r2SCAN shifted to the HSE06 gap predicts that HfNF [P21/c] has a refractive index along a* (λ = 589 nm) of 2.00, a nc(589 nm) of 2.43 and an index of refraction along b at a wavelength of 589 nm of 2.47.
r2SCAN+rVV10 shifted to the HSE06 gap gives C₂₄H₂₄Cl₂CuN₈O₁₀ [#2] a refractive index n at 30° from [100] (λ = 589 nm) of 1.52, a principal refractive index at 589 nm (axis inclined 37° to c) of 1.88 and an index of refraction at 27° to the b-axis for a wavelength of 589 nm of 2.01.
r2SCAN+rVV10 shifted to the HSE06 gap gives K2Cd2OSe2 [C2/m] a refractive index n at 23° from [100] (λ = 589 nm) of 2.28, a principal refractive index at 589 nm (axis inclined 54° to c) of 2.32 and an index of refraction along b at a wavelength of 589 nm of 2.42.
r2SCAN+U shifted to the HSE06 gap gives Mg₂Nb₂MoO₈ [#15] a principal refractive index at 589 nm (axis inclined 23° to c) of 2.06, an index of refraction along b at a wavelength of 589 nm of 2.39 and a refractive index n at 22° from [100] (λ = 589 nm) of 2.14.
r2SCAN shifted to the HSE06 gap gives GdTa₃O₉ [#2] a refractive index n for 589 nm light polarised nearly perpendicular to (010) of 2.15, a principal refractive index at 589 nm (axis inclined 10° to c) of 2.16 and a refractive index n at 6° from [100] (λ = 589 nm) of 2.17.
r2SCAN+rVV10 shifted to the HSE06 gap gives Cs₃NaU₃S₈ [#166] a refractive index perpendicular to the c axis at 589 nm of 2.84 and a nc(589 nm) of 2.06.
r2SCAN+U shifted to the HSE06 gap gives CaMo₂O₄ [#63] an a-axis refractive index at 589 nm of 2.43, an index of refraction along b at a wavelength of 589 nm of 2.38 and a nc(589 nm) of 2.35.
r2SCAN shifted to the HSE06 gap gives Li₃RhF₆ [#148] a refractive index perpendicular to the c axis at 589 nm of 1.56 and a nc(589 nm) of 1.57.